1. potassium copper fluoride KCuF2 (#122): DFT-PBEsol cell volume 245.7 Å³, number of atoms in the cell 16, volume per atom 15.36 Å³
2. Sn2GeSi (Cm): DFT-r2SCAN cell volume 666.5 Å³, number of formula units Z 6
3. CuAg2Au2Zn (Pmc21): DFT-r2SCAN unit-cell volume 190.3 Å³, number of formula units Z 2
4. La-Zn-Al compound LaZn2Al2 (#123): optPBE-vdW cell volume V 101.6 Å³, number of atoms in the cell 5